We ran r2SCAN+SOC on n-type carriers in monoclinic Ba3 S8 Ta2 (P2/m) (remark: The undoped crystal's own electrons and holes change the coefficient by 10 μV/K or more up to 10¹⁸ per cm³ at 900 K, and the second set's often at heavier doping and lower temperature too. Those values hang on the gap, and on giving electrons and holes the same relaxation time. r2SCAN usually makes a gap too narrow. HSE06 gives these bands a gap of 1.36 eV) and found that its S (600 K, doping 1e+18 cm⁻³) is -505 uV/K, its S (600 K, doping 1e+19 cm⁻³) is -310 uV/K, its S (600 K, doping 1e+20 cm⁻³) is -134 uV/K and its S (600 K, doping 1e+21 cm⁻³) is -18 uV/K.
When rhombohedral ordered ScTe0.5S0.5 (R3m) is calculated with HSE, the second-order elastic constant C33 is 174.7 GPa, the second-order elastic constant C44 is 65.12 GPa, the VRH Poisson's ratio is 0.235, the longitudinal wave velocity of the polycrystalline aggregate is 5.752 km/s, the transverse sound velocity v_t of the polycrystalline aggregate is 3.386 km/s and the Debye temperature from elastic wave velocities is 406.1 K.
We ran r2SCAN+rVV10 on the (10-1) surface of AlICl2 (C2/m) and found that its E_surf is 0.11 J m⁻².
When triclinic Ag2 Ba1 Ge1 S1 Te3 (P1) is calculated with r2SCAN+SOC (remark: The undoped crystal's own electrons and holes change the coefficient by 10 μV/K or more up to 10¹⁹ per cm³ at 600 K and up to 10¹⁹ at 900 K, and the second set's often at heavier doping and lower temperature too. Those values, of which some even have their sign reversed, hang on the gap, and on giving electrons and holes the same relaxation time. r2SCAN usually makes a gap too narrow. HSE06 gives these bands a gap of 0.65 eV), the intrinsic σ/τ at 300 K is 0.0076 ×10¹⁸ per Ω m s, the intrinsic σ/τ at 600 K is 0.24 ×10¹⁸ per Ω m s and the intrinsic σ/τ at 900 K is 0.97 ×10¹⁸ per Ω m s.
We ran r²SCAN on monoclinic Ba1 F5 Y1 (P2_1/m) and found that its Ba 5p PDOS per atom integrated over occupied states is 5.9, its band center ε_5p − E_VBM of occupied Ba states is -8.35 eV, its Y 4d PDOS per atom integrated over occupied states is 1.0, its band center ε_4d − E_VBM of occupied Y states is -2.11 eV, its F 2p PDOS per atom integrated over occupied states is 5.7 and its band center ε_2p − E_VBM of occupied F states is -1.34 eV.
We ran r²SCAN on Cu2ZnSiSe3S (Cm) (at 300 K) and found that its ω at 50% κ_ph accumulation (100 nm grains) is 46 cm^-1 and its ω at 90% κ_ph accumulation (100 nm grains) is 89 cm^-1.
We ran r²SCAN on tetragonal Al2 Cu1 V1 (P4/mmm) and found that its average interband dielectric loss factor ε″ over the 800–2500 nm band is 29.
We ran r2SCAN+rVV10 on amorphous hafnium silicon oxynitride (Hf0.62Si0.38O1.286N0.476) (remark: a learned potential made the glass) and found that its mass density is 7.13 g/cm3.
We ran r²SCAN on triclinic ordered NaCd0.5Zn1.5Al0.5Ga0.5Se4 (P1) and found that its min. optical phonon freq. at Γ (imag. as negative) is 42.96 cm^-1.
We ran r2SCAN+D3 on FeB-type YPt and found that its atomic volume is 21.7 Å³ per atom.
We ran r2SCAN+rVV10 on monoclinic Cs1 La1 Se3 Sn1 (P2_1/m) and found that its abs(C_Q) for La is 21.3 MHz, its position of the highest-frequency peak in the lanthanum NQR spectrum is 4.50 MHz, its tin electric field gradient (V_zz) is -11.8 ×10²¹ V/m² and its EFG asymmetry parameter η at the Sn site is 0.12.
We ran r2SCAN+rVV10 on 1T-titanium ditelluride (P-3m1) and found that its maximum phonon wavenumber is 281 cm^-1, its average phonon frequency ⟨ω⟩ is 132 cm^-1, its Debye temperature from the mean lattice vibrational frequency is 254 K, its largest gap in the phonon spectrum is 0 cm^-1, its ZPE is 24.6 meV per atom and its constant-volume specific heat capacity at 298 K is 0.237 J g⁻¹ K⁻¹.